Simulation summary

We ran DFT-r2SCAN on Ta6NiGa2 (P-62m) and found that its energy above the convex hull is 34 meV atom⁻¹, its atomization energy per atom is 6.71 eV atom⁻¹, its N(EF) is 0.50 per eV per atom, its bare linear specific-heat coefficient γb is 10.62 mJ/(mol K²), its density is 14.35 g/cm³ and its ΔEf with SOC is -0.267 eV atom⁻¹.
We ran DFT-r2SCAN on Nb6RhAu intermetallic (No. 200) and found that its mean linear expansion coefficient α at 300 K is 6.609 ppm/K, its Gruneisen gamma at 300 K is 1.737, its isobaric heat capacity at 300 K is 197.60 J/(mol K) and its third-law entropy at 298.15 K is 283.04 J/(mol K).